formula; space group; system; functional; remark; result; lab value
LiMg2P2; I4/mmm; -; r2SCAN; -; out-of-plane (c-axis) ρλ product 17.50 10⁻¹⁶ Ω m²; -
CuTi; P4/mmm, tetragonal; with the lattice vectors of TiGa; r2SCAN; doubtful; "out-of-plane (c-axis) ρλ product 8.594 10⁻¹⁶ Ω m²; Poisson's ratio (Voigt–Reuss–Hill average) 0.290; vL (polycrystal) 4.947 km s⁻¹; transverse sound velocity vt of the polycrystalline aggregate 2.690 km s⁻¹; elastic-constant Debye temperature TD 358.9 K"; "unstrained Cu0.5Ti0.5 (alloy, amorphous): Debye temperature = 326 K (calorimetric, melt-spun ribbon, from low-temperature T^3 term, pulse calorimetry); unstrained CuTi (amorphous): Poisson's ratio = 0.36 (293 K)"
VTi2CN2; I4mm, tetragonal; -; r2SCAN; -; out-of-plane (c-axis) ρλ product 17.48 10⁻¹⁶ Ω m²; -
Cu2LaSi2; I4/mmm, tetragonal; -; r2SCAN; -; out-of-plane (c-axis) ρλ product 14.87 10⁻¹⁶ Ω m²; -